First-principles data

formula, space group, functional, result
Zr₆TiSb₂, "P-62m, hexagonal", DFT (r2SCAN), "ε″ (interband, 0.5 eV) 62; ε″ (interband, 0.75 eV) 59; ε″ (interband, 1 eV) 47; ε″ (interband, 1.25 eV) 32; ε″ (interband, 1.5 eV) 32; ε″ (interband, 2 eV) 23"
Mg₄MnS₅, "C2/m, monoclinic", DFT (r2SCAN), Mn-site Vzz 0.033 ×10²¹ V/m²; η of the EFG at Mn 0.58; abs(CQ) for Mn 0.262 MHz; highest zero-field quadrupole resonance frequency of the Mn nuclei 0.074 MHz
Cs3K2CeF9, P-3m1, DFT (r2SCAN), E_hull 39 meV per atom; atomisation energy per atom 4.35 eV per atom; mass density 3.80 g/cm3
CaRh₂GeP, "I4mm, tetragonal", DFT (r2SCAN), nearest-neighbour bond length d(Rh–P) 2.35 Å; nearest-neighbour bond length d(Rh–Ge) 2.46 Å; nearest-neighbour bond length d(Ca–Ge) 3.13 Å
Y₃AuC₂, "P6₃/mmc, hexagonal", DFT (r2SCAN), theoretical energy gap 0.00 eV
Cu₃Au₇, "P4/mmm, tetragonal", DFT (r2SCAN), V/N 15.8 Å^3/atom
RbGd₂CuSe₄, "Cmcm, orthorhombic", DFT (r2SCAN), maximum on-site magnetic moment 6.98 μB; saturation magnetization 0.00 T; magnetic energy difference ΔE = E_other − EFM (lowest-energy other order) -4 meV per magnetic atom
monoclinic Ga₂Se₃, -, DFT (r2SCAN), Fröhlich polaron binding energy Ep (hole) 25 meV; Fröhlich polaron binding energy Ep (electron) 12 meV